Task: estimate the r²SCAN+rVV10 result for AuIBr (space group P-1, triclinic).
Answer: main component V<sub>zz</sub> of the EFG tensor at I -69.3 ×10²¹ V/m², asymmetry parameter of the electric field gradient at I 0.21, I quadrupolar coupling constant C<sub>Q</sub> (absolute value) 1153 MHz, highest-frequency I NQR line 343 MHz, main component V<sub>zz</sub> of the EFG tensor at Br 33.7 ×10²¹ V/m² and asymmetry parameter of the electric field gradient at Br 0.96

Task: estimate the r2SCAN meta-GGA result for ZnRu<sub>2</sub>O<sub>4</sub> (space group P4<sub>1</sub>2<sub>1</sub>2, tetragonal).
Answer: mass per unit volume 7.17 g/cm^3, atomisation energy per atom 4.76 eV/atom and N(E<sub>F</sub>) 0.169 per eV per atom

Q: What does DFT (PBEsol) give for rhombohedral Na2InBiI6 (space group #146)?
A: The volume is 40.4 Å^3/atom.

Task: estimate the r²SCAN+U result for K<sub>3</sub>LiCr<sub>2</sub>Cl<sub>9</sub> (space group P-3m1, trigonal).
Answer: density-of-states mass of conduction electrons 0.83 mₑ, conduction band effective density of states N<sub>c</sub> at 300 K 1.9e+19 cm⁻³, energy offset of the next same-spin conduction band 0.15 eV, energy separation to the opposite-spin conduction band minimum 2.20 eV, hole effective mass m<sub>p</sub>* 2.7 mₑ and m*<sub>DOS</sub>,h 3.2 mₑ

Task: estimate the r²SCAN+rVV10 result for Ba<sub>2</sub>AlS<sub>4</sub> (space group P2<sub>1</sub>/m, monoclinic).
Answer: average Bader volume of Ba 26.0 Å^3, average Bader volume of Al 5.2 Å^3 and average Bader volume of S 32.0 Å^3

Task: estimate the r2SCAN meta-GGA result for LaRuZn<sub>11</sub> (space group C2/m, monoclinic).
Answer: ρλ figure of merit along the worst transport axis 25.2 ×10⁻¹⁶ Ω m²

Q: What does r2SCAN meta-GGA give for Hf<sub>3</sub>ZrSi<sub>4</sub> (space group Pm, monoclinic)?
A: The plasma frequency ω<sub>p</sub> is 2.86 eV, the square root of the mean-square Fermi velocity is 5.23 ×10⁵ m/s, the ρλ is 32.6 ×10⁻¹⁶ Ω m², the minimum plasma frequency is 2.78 eV, the highest plasma frequency ω<sub>p</sub> in any direction is 2.94 eV and the ρλ along the most favorable axis is 30.0 ×10⁻¹⁶ Ω m².

Q: What does r²SCAN+rVV10 give for NbS4 (space group C2/c) (at 600 K)?
A: The median group velocity v<sub>g</sub> of the heat carriers in the most thermally resistive direction is 1.2 km/s and the median τ of heat-carrying phonons along the direction of lowest κ is 7.5 ps.